First-principles data

ZnNiBr4 (space group No. 63)
functional: r²SCAN+rVV10
conventional cell volume (24 atoms): 585.8 Å³
volume per atom: 24.41 Å³

CsNp(SO4)2 (space group No. 14)
functional: r²SCAN+U
conventional cell volume: 742.1 Å³
number of formula units Z: 4
volume per atom: 15.46 Å³

In2SiTe (space group No. 122)
functional: HSE06+D3
conventional cell volume: 488.0 Å³
number of atoms in the cell: 16
volume per atom: 30.50 Å³

C16H22La2O14P4 (space group No. 2)
functional: r²SCAN+rVV10
conventional cell volume: 584.1 Å³
number of formula units Z: 1

Fe8SeSTe6 (space group No. 38)
functional: GGA-PBE
conventional cell volume: 726.3 Å³
number of formula units Z: 2

Sc4CS3 (space group No. 65)
functional: r²SCAN
conventional cell volume: 264.8 Å³
number of atoms in the cell: 16
volume per atom: 16.55 Å³

Ru2Cu (space group No. 164)
functional: PET-OMat-S (machine-learned potential)
conventional cell volume (3 atoms): 40.34 Å³
volume per atom: 13.45 Å³

Pd2InTi (space group No. 123)
functional: TPSS
conventional cell volume: 66.74 Å³
number of atoms in the cell: 4

ZrN (space group P63/mmc)
functional: AM05
conventional cell volume (4 atoms): 47.05 Å³

Be2InSbN4 (space group No. 31)
functional: r²SCAN
conventional cell volume (Z = 2): 177.0 Å³

MgGe2 (space group No. 166)
functional: MS1
conventional cell volume (hexagonal axes): 186.8 Å³
number of formula units Z: 3

SrPdO3 (space group No. 182)
functional: GGA-PBEsol
conventional cell volume: 150.0 Å³
number of atoms in the cell: 10
volume per atom: 15.00 Å³

Sc2GaVN2 (space group P63/mmc)
functional: r²SCAN
conventional cell volume (12 atoms): 159.6 Å³

mohite (Cu2SnS3)
functional: PET-MAD-S 1.6 (machine-learned potential)
conventional cell volume (24 atoms): 479.6 Å³

dimorphite (As4S3)
functional: r²SCAN+rVV10
conventional cell volume (Z = 4): 741.4 Å³

Mn2CoAl (space group No. 216)
functional: GGA-PBEsol
remark: doubtful
conventional cell volume (Z = 4): 179.9 Å³

NaSr4B3N6 (space group No. 229)
functional: WC
conventional cell volume (Z = 2): 423.5 Å³
volume per atom: 15.13 Å³

WNiRu3 (space group No. 8)
functional: r²SCAN
conventional cell volume: 135.0 Å³
number of atoms in the cell: 10
volume per atom: 13.50 Å³

Tb2Al3Ge4 (space group Cmce)
functional: r²SCAN
conventional cell volume (Z = 4): 692.3 Å³
volume per atom: 19.23 Å³

Ti4PtAuC3 (space group No. 11)
functional: r²SCAN
conventional cell volume (Z = 2): 223.4 Å³

HfNbNO3 (space group P21)
functional: r²SCAN
conventional cell volume (Z = 2): 133.6 Å³

DyPdAl (space group No. 189)
functional: GGA-PBE
conventional cell volume (9 atoms): 180.4 Å³

Nb2MoSi6 (space group C222)
functional: PET-OMAD-S (machine-learned potential)
conventional cell volume (18 atoms): 251.8 Å³
volume per atom: 13.99 Å³

SrZrO2Te (space group No. 123)
functional: r²SCAN+D3(BJ)
conventional cell volume: 105.3 Å³
number of formula units Z: 1
volume per atom: 21.06 Å³